DFT results

* Cu1 Sc1 Y1, (110) surface slab, thickness t ≈ 12 Å (ordered-cell indices), Pd substitution at the outermost Cu sites: r2SCAN meta-GGA net magnetic moment 0.14 μB/atom
* CuHf2Bi3 (space group P-4m2): OFR2 density of states within about 0.2 eV of the Fermi level 0.588 states/eV per atom
* Cd1 Cs1 F5 Na2 (space group Immm, No. 71): HSE06+BSE binding energy of the lowest direct exciton 1.629 eV, energy of the lowest bright exciton 5.286 eV, onset of strong absorption (10 per μm) 5.173 eV, reflectance at 589 nm 4.301 %, refractive index at 589 nm 1.523
* melilite-type Ba2ZnGe2OS6, hole carriers: HSE06 + SOC highest power factor over relaxation time (300 K) 14 ×10¹⁰ W/(m K² s), highest power factor over relaxation time (600 K) 16 ×10¹⁰ W/(m K² s)
* tetragonal PbTiO3 (space group P4mm), O vacancy, site 1b at 0.5 0.5 0.84: HSE06 hybrid DFT (remark: further charges may be stable) transition level above valence band (+2/+1) 2.38 eV, transition level below conduction band (+2/+1) 0.74 eV, transition level above valence band (+1/0) 2.57 eV, transition level below conduction band (+1/0) 0.55 eV
* Cu1 Pt8 Y3 (space group R3m, No. 160): r2SCAN meta-GGA states at Fermi level with spin-orbit coupling 0.58 per eV per atom, cohesive energy with spin-orbit coupling 5.72 eV/atom
* Ag1 S4 Sr2 Y1 (space group P2/m, No. 10): r2SCAN meta-GGA hole mass (along b) 0.40 m_e, hole mass (along [101]) 0.71 m_e, hole mass (at 2° from [10−1]) 5.4 m_e
* Fe1 Pd1 Ta2 (space group P4/mmm, No. 123): r2SCAN meta-GGA theoretical band gap with spin-orbit coupling 0.00 eV